Crystal; Space group; Case; Theory; Remark; Result
MnPd5Zn6; Immm; -; r2SCAN; -; "avg. Bader charge (Mn) 0.68 e; avg. Bader charge (Pd) -0.56 e; avg. Bader charge (Zn) 0.36 e"
CsYCdSe3; Cmcm; Li on Cd's site, in the growth that favours it most; r²SCAN+rVV10 with HSE06 band edges; further charges may be stable; defect formation energy E^f for a mid-gap Fermi level -0.37 eV
tetragonal Li6OsN4; P42/nmc, No. 137; -; PBEsol; -; total magnetic moment per atom 0.00 μB per atom
tetragonal PdCrTiO6; P42nm, No. 102; -; r2SCAN; -; "energy above hull (E_hull) 44 meV/atom; cohesive energy (E_coh) 5.21 eV/atom; crystallographic density Dx 5.49 g/cm^3"
cubic FeRuPtAl; F-43m, No. 216; -; r2SCAN; -; density of states at the Fermi energy 0.35 per eV per atom
As2O5; P212121; at 300 K; r2SCAN; -; "median phonon group velocity (heat-carrying modes, minimum-κ direction) 1.9 km/s; median heat-carrier lifetime in the least thermally conductive direction 4.4 ps"
monoclinic Ta5Pt; C2/m, No. 12; (100) biaxial strain, ε = -0.75%; PBEsol; -; frequency of the lowest Γ-point optical mode (negative values denote imaginary frequencies) 105.0 cm-1
LaCu2Au10; Fmmm; -; r2SCAN; -; volume per atom 18.2 Å³ per atom